Calculated properties

| Compound | Space group | System | Method | Remark | Result | experiment |
|---|---|---|---|---|---|---|
| SrPd2Sn4 | No. 62 | - | r2SCAN | - | energy above hull 25 meV/atom; cohesive energy 3.83 eV/atom; states at Fermi level 0.41 per eV per atom; unenhanced Sommerfeld coefficient 6.72 mJ/(mol K²); density 7.92 g/cm³; formation energy with spin-orbit coupling -0.537 eV/atom | - |
| CrTeI | Pmmn | - | r2SCAN+rVV10 | - | energy above hull 15 meV/atom; cohesive energy 3.10 eV/atom; states at Fermi level 0.15 per eV per atom; unenhanced Sommerfeld coefficient 1.08 mJ/(mol K²); density 5.64 g/cm³; formation energy with spin-orbit coupling -0.521 eV/atom | - |
| Mg2VO4 | No. 8 | - | r2SCAN, harmonic | - | ratio of the lowest phonon gap's upper edge to its lower (1 if there is no gap) by r2SCAN 1.3; zero-point energy by r2SCAN 74.1 meV per atom; vibrational entropy at 298 K by r2SCAN 106.4 J/(mol K) | - |
| La2FePtN | No. 123 | - | r2SCAN | - | energy above hull 127 meV/atom; cohesive energy 5.59 eV/atom; states at Fermi level 0.54 per eV per atom; unenhanced Sommerfeld coefficient 6.35 mJ/(mol K²); density 8.92 g/cm³; formation energy with spin-orbit coupling -0.980 eV/atom | - |
| ordered Mg0.75Hg0.25Te | No. 215 | - | r2SCAN, harmonic | - | ratio of the lowest phonon gap's upper edge to its lower (1 if there is no gap) by r2SCAN 1.72; zero-point energy by r2SCAN 25.9 meV per atom; vibrational entropy at 298 K by r2SCAN 83.8 J/(mol K) | - |
| Sr2Mg17 | No. 194 | - | r2SCAN | - | isochoric heat capacity (50 K) 125 J/(mol K); isochoric heat capacity (100 K) 298 J/(mol K); isochoric heat capacity (200 K) 416 J/(mol K); isochoric heat capacity (298 K) 446 J/(mol K); isochoric heat capacity (600 K) 467 J/(mol K); isochoric heat capacity (1000 K) 471 J/(mol K) | - |
| Zr2SnGeO8 | Cmmm | - | r2SCAN | - | lowest optical phonon at the zone centre (negative if imaginary) 96.37 cm⁻¹; mean linear thermal expansion coefficient at 300 K 3.558 10⁻⁶/K; mean Grüneisen parameter at 300 K 0.874; heat capacity at constant pressure at 300 K 224.9 J/(mol K); entropy at 298.15 K 204.4 J/(mol K) | - |
| Ca2ZrTiO6 | P21/c | - | r2SCAN | - | vibrational entropy (50 K) 8 J/(mol K); vibrational entropy (100 K) 40 J/(mol K); vibrational entropy (200 K) 123 J/(mol K); vibrational entropy (298 K) 194 J/(mol K); vibrational entropy (600 K) 347 J/(mol K); vibrational entropy (1000 K) 469 J/(mol K) | - |
| CrFeAl2 | No. 225 | - | r2SCAN | - | energy above hull 52 meV/atom; cohesive energy 4.02 eV/atom; states at Fermi level 0.44 per eV per atom; unenhanced Sommerfeld coefficient 4.12 mJ/(mol K²); density 5.23 g/cm³ | - |
| AuAg | R-3m | - | PBEsol | - | entropy at 298.15 K 88.60 J/(mol K) | - |
| CsCd4P3 | No. 123 | - | r2SCAN+rVV10 | - | vibrational entropy (50 K) 65.6 J/(mol K); vibrational entropy (100 K) 148.0 J/(mol K); vibrational entropy (200 K) 261.6 J/(mol K); vibrational entropy (298 K) 336.0 J/(mol K); vibrational entropy (600 K) 472.0 J/(mol K); vibrational entropy (1000 K) 572.8 J/(mol K) | - |
| AuInGa2O6 | No. 65 | - | PET-MAD, harmonic, on a structure that the potential relaxed and DFT didn't | - | ratio of the lowest phonon gap's upper edge to its lower (1 if there is no gap) by a learned potential 1.09; zero-point energy by a learned potential 65.2 meV per atom; vibrational entropy at 298 K by a learned potential 203 J/(mol K) | - |
| Hf4Rh5Pt | No. 12 | - | r2SCAN | - | energy above hull 13 meV/atom; cohesive energy 6.82 eV/atom; states at Fermi level 0.32 per eV per atom; unenhanced Sommerfeld coefficient 7.5 mJ/(mol K²); density 14.32 g/cm³; formation energy with spin-orbit coupling -0.988 eV/atom | - |
| VWBC | Pm | - | PBEsol+DMFT | - | electronic heat capacity coefficient γ 5.896 mJ/(mol K²) | - |
| CrPd12Te3 | No. 123 | - | r2SCAN | - | energy above hull 89 meV/atom; cohesive energy 3.88 eV/atom; states at Fermi level 0.88 per eV per atom; unenhanced Sommerfeld coefficient 33.3 mJ/(mol K²); density 10.93 g/cm³; formation energy with spin-orbit coupling -0.151 eV/atom | - |
| LaAu6Al3 | No. 1 | - | r2SCAN | - | energy above hull 46 meV/atom; cohesive energy 4.06 eV/atom; states at Fermi level 0.30 per eV per atom; unenhanced Sommerfeld coefficient 7.2 mJ/(mol K²); density 11.9 g/cm³; formation energy with spin-orbit coupling -0.557 eV/atom | - |
| VMo2 | No. 164 | - | r2SCAN, harmonic, at constant volume | - | harmonic heat capacity at 298 K by r2SCAN 68.1 J/(mol K) | - |
| V12RuGe3 | No. 47 | - | r2SCAN | - | energy above hull 10 meV/atom; cohesive energy 4.99 eV/atom; states at Fermi level 0.91 per eV per atom; unenhanced Sommerfeld coefficient 34.2 mJ/(mol K²); density 7.27 g/cm³ | - |
| LuNiO3 | No. 74 | - | r2SCAN+U | - | energy above hull 73 meV/atom; states at Fermi level 0.10 per eV per atom; unenhanced Sommerfeld coefficient 1.20 mJ/(mol K²); density 9.01 g/cm³ | - |
| Ta2WVC4 | No. 25 | - | PBEsol+DMFT | - | electronic heat capacity coefficient γ 15.480 mJ/(mol K²) | - |
| Si3C | No. 157 | - | r2SCAN | - | mean linear thermal expansion coefficient at 300 K 2.792 10⁻⁶/K; mean Grüneisen parameter at 300 K 0.605; heat capacity at constant pressure at 300 K 69.00 J/(mol K); entropy at 298.15 K 55.04 J/(mol K) | - |
| AgIn with Ni on 5 of 10 Ag sites and Bi on 1 of 10 In sites | - | - | r2SCAN | it fails the test of stability | volume change on forming from the elements -8.89 %; heat of formation -0.0216 eV/atom; energy above competing phases 0.13 eV/atom | - |
| Au2ZnGa | No. 15 | - | r2SCAN | - | energy above hull 73 meV/atom; cohesive energy 2.94 eV/atom; states at Fermi level 0.27 per eV per atom; unenhanced Sommerfeld coefficient 2.56 mJ/(mol K²); density 12.47 g/cm³; formation energy with spin-orbit coupling -0.157 eV/atom | - |
| NiPdZn2As2 | No. 115 | +1.5% [100] uniaxial strain, lateral dimensions fixed | PBEsol+DMFT | - | electronic heat capacity coefficient γ 5.430 mJ/(mol K²) | - |
| V4SiSe4 | Pbam | - | r2SCAN+rVV10 | - | energy above hull 144 meV/atom; cohesive energy 4.75 eV/atom; states at Fermi level 0.10 per eV per atom; unenhanced Sommerfeld coefficient 2.16 mJ/(mol K²); density 5.12 g/cm³ | - |
| post-perovskite MgGeO3 | - | - | r2SCAN | - | vibrational entropy (50 K) 3.5 J/(mol K); vibrational entropy (100 K) 14.5 J/(mol K); vibrational entropy (200 K) 46.0 J/(mol K); vibrational entropy (298 K) 77.5 J/(mol K); vibrational entropy (600 K) 150.0 J/(mol K); vibrational entropy (1000 K) 210.0 J/(mol K) | MgGeO3 (phase not stated): standard entropy 70.5 J/(mol K) (298 K) |
| CoIn6 | No. 123 | [100] axis strained uniaxially by -2% | PBEsol+DMFT | - | electronic heat capacity coefficient γ 14.077 mJ/(mol K²) | - |
| La2MgIr3Al4 | No. 115 | - | r2SCAN | - | energy above hull 96 meV/atom; cohesive energy 5.28 eV/atom; states at Fermi level 0.74 per eV per atom; unenhanced Sommerfeld coefficient 17.5 mJ/(mol K²); density 8.32 g/cm³; formation energy with spin-orbit coupling -0.741 eV/atom | - |
| Ba7Al4Si9 | Fmm2 | - | r2SCAN | - | energy above hull 2 meV/atom; cohesive energy 4.01 eV/atom; states at Fermi level 0.32 per eV per atom; unenhanced Sommerfeld coefficient 14.8 mJ/(mol K²); density 3.90 g/cm³ | - |
| V3N2 | No. 167 | in the Nb3N2 lattice | PBEsol+DMFT | - | electronic heat capacity coefficient γ 17.865 mJ/(mol K²) | - |
| Ni3Sn alloyed with Cu at 4 of 18 Ni positions | - | - | r2SCAN | - | volume change on forming from the elements -14.3 %; heat of formation -0.127 eV/atom; energy above competing phases 0.038 eV/atom | - |
| Cu2SO4 | No. 70 | - | r2SCAN+rVV10 | - | vibrational entropy (50 K) 21.0 J/(mol K); vibrational entropy (100 K) 58.1 J/(mol K); vibrational entropy (200 K) 116.2 J/(mol K); vibrational entropy (298 K) 160.3 J/(mol K); vibrational entropy (600 K) 257.6 J/(mol K); vibrational entropy (1000 K) 339.5 J/(mol K) | standard entropy 43.6 cal/(mol K) (298 K) |